DFT (r2SCAN) predicts that hcp Co in P6$_3$/mmc has a unit-cell volume of 21.27 Å³ and a number of atoms in the cell of 2.
DFT (r2SCAN) predicts that PbIr2S6 in P-31m has a unit-cell volume (9 atoms) of 186.6 Å³.
DFT (r2SCAN) gives Ho$_2$Th in Immm a unit-cell volume of 187.8 Å³ and a number of atoms in the cell of 6.
DFT (r2SCAN) gives Na$_3$Cu$_2$O$_4$ in P2$_1$/c a unit-cell volume (36 atoms) of 471.6 Å³.
r²SCAN+rVV10 gives NaAc$_3$Se$_4$ in Cmmm a unit-cell volume (Z = 2) of 487.5 Å³.
DFT (r2SCAN) predicts that Cu3Au-type LiAu$_3$ has a unit-cell volume of 65.16 Å³ and a number of atoms in the cell of 4.
r²SCAN+rVV10 gives Ba$_2$Mg$_2$CuP$_3$ in P6$_3$/mmc a unit-cell volume of 386.4 Å³, a number of formula units Z of 2 and a volume per atom of 24.15 Å³.
DFT (r2SCAN) gives Al$_2$Ga$_3$P$_3$Se$_3$ in Pm a unit-cell volume of 246.7 Å³ and a number of atoms in the cell of 11.
DFT (PBEsol) gives V2Fe3Co in P63/mmc a unit-cell volume (12 atoms) of 133.3 Å³.
r²SCAN50 predicts that AgGaTe$_2$O$_8$ in C2/m has a unit-cell volume (Z = 2) of 333.1 Å³.
PET-OMat-S (machine-learned potential) predicts that Pb4SnSe5 in I4/mmm has a unit-cell volume (20 atoms) of 592.1 Å³.
WC predicts that CdZn2Bi2 in P-3m1 has a unit-cell volume of 126.2 Å³ and a number of formula units Z of 1.
DFT (PBEsol) predicts that CaCdO2 in P4/mmm has a unit-cell volume of 53.12 Å³ and a number of atoms in the cell of 4.
r²SCAN+D3(BJ) gives GaBSi$_4$P$_2$ in I$\bar{4}$ a unit-cell volume of 278.7 Å³ and a number of atoms in the cell of 16.
DFT (r2SCAN) gives LuCuSSe in I4$_1$md a unit-cell volume of 326.3 Å³ and a number of formula units Z of 4.
DFT (PBEsol) gives Ta$_2$GaC MAX phase a unit-cell volume (Z = 2) of 112.0 Å³ and a volume per atom of 14.00 Å³.
DFT (PBEsol) gives MgHgZn$_3$S$_5$ in R3m a unit-cell volume (hexagonal axes, 30 atoms) of 631.5 Å³ and a volume per atom of 21.05 Å³.
DFT (r2SCAN) gives MgZnS2 in Pmn21 a unit-cell volume of 175.5 Å³ and a number of formula units Z of 2.
MEAM (force field) gives CoFe in C2/m a unit-cell volume of 137.3 Å³ and a number of formula units Z of 6.
DFT (r2SCAN) gives RbTlBeF$_4$ in P2$_1$/m a unit-cell volume of 252.1 Å³ and a number of formula units Z of 2.
PET-OMAD-S (machine-learned potential) gives Hf$_4$Zr$_2$GaBi$_2$ in Amm2 a unit-cell volume (18 atoms) of 389.8 Å³.
DFT (PBEsol) gives InGa4AlP6 in Cm a unit-cell volume of 503.1 Å³, a number of atoms in the cell of 24 and a volume per atom of 20.96 Å³.
r²SCAN+rVV10 gives KMgSb in P4/nmm a unit-cell volume of 188.2 Å³ and a number of formula units Z of 2.
PET-OMat-S (machine-learned potential) gives PdAu$_5$Cu$_4$ in Cmmm a unit-cell volume (Z = 2) of 304.4 Å³.